Computed values

TlVP2Br2 (P-6m2); PBE+D3(BJ); unit cell volume (Z = 1) 138.2 Å³
KSrNbTcO6 (#216); r2SCAN+rVV10; unit-cell volume (40 atoms) 499.6 Å³
PbSnS2 (P63mc); rVV10 (remark: doubtful: it relaxed to a cell whose proportions differ from the given one's by over 8%); conventional cell volume 247.6 Å³; number of formula units Z 2
Rb2GeSb2 (#72); PBEsol; unit cell volume 783.6 Å³; number of atoms in the cell 20; volume per atom 39.18 Å³
Li2TaVO6 (#146); PET-OMat-S (machine-learned potential); conventional cell volume (hexagonal axes) 308.6 Å³; number of formula units Z 3; volume per atom 10.29 Å³
TlInGa2N4 (#121); r²SCAN; unit-cell volume 220.5 Å³; number of atoms in the cell 16
Re2SSe3 (#156); rev-vdW-DF2; unit cell volume 115.8 Å³; number of formula units Z 1
V2FeIr (#40); r²SCAN; unit cell volume 211.5 Å³; number of formula units Z 4; volume per atom 13.22 Å³
Zr2Ti3N6 (#12); r²SCAN; volume of the conventional unit cell (22 atoms) 245.5 Å³
Cu2ZnSiO4 (#164); SevenNet-l3i5 (machine-learned potential); volume of the unit cell 87.52 Å³; number of atoms in the cell 8
K2Pd2Sn (#71); r²SCAN; conventional cell volume 274.1 Å³; number of atoms in the cell 10
inverse perovskite Ca3PbO; WC; unit cell volume 111.0 Å³; number of formula units Z 1; volume per atom 22.19 Å³
L12 PdCu3 (Pm-3m); PET-MAD-S 1.6 (machine-learned potential); conventional cell volume (Z = 1) 49.45 Å³
Hf2Ge2SeS (#99); r2SCANh; volume of the conventional unit cell 107.4 Å³; number of formula units Z 1
La2PtPdP2 (#187); LDA; conventional cell volume 120.8 Å³; number of formula units Z 1
VO3 (P6322); LDA (remark: doubtful); volume of the unit cell (8 atoms) 87.48 Å³